DFT results

La5Sn2N2 (P4/mmm) was studied in r2SCAN+rVV10, where its lanthanum 5d density of states at the Fermi energy per eV per lanthanum atom equals 0.46, its lanthanum 4f density of states at the Fermi energy per eV per lanthanum atom equals 0.042, its tin 5s density of states at the Fermi energy per eV per tin atom equals 0.006, its tin 5p density of states at the Fermi energy per eV per tin atom equals 0.17 and its nitrogen 2p density of states at the Fermi energy per eV per nitrogen atom equals 0.020.

BaCuMnS3 (Cmcm) was studied in r²SCAN, where its barium 5d density of states at the Fermi energy per eV per barium atom equals 0.099, its copper 3d density of states at the Fermi energy per eV per copper atom equals 0.57, its manganese 3d density of states at the Fermi energy per eV per manganese atom equals 0.40 and its sulfur 3p density of states at the Fermi energy per eV per sulfur atom equals 0.52.

ScZr2In (Cmcm) was studied in r²SCAN, where its scandium 3d density of states at the Fermi energy per eV per scandium atom equals 0.71, its zirconium 4d density of states at the Fermi energy per eV per zirconium atom equals 0.96, its indium 5s density of states at the Fermi energy per eV per indium atom equals 0.009 and its indium 5p density of states at the Fermi energy per eV per indium atom equals 0.19.

Within r2SCAN+rVV10, Ge6InSe8 (R-3) is found to have an indium 5s density of states at the Fermi energy per eV per indium atom of 0.017, an indium 5p density of states at the Fermi energy per eV per indium atom of 0.022, a germanium 4s density of states at the Fermi energy per eV per germanium atom of 0.18, a germanium 4p density of states at the Fermi energy per eV per germanium atom of 0.17 and a selenium 4p density of states at the Fermi energy per eV per selenium atom of 0.42.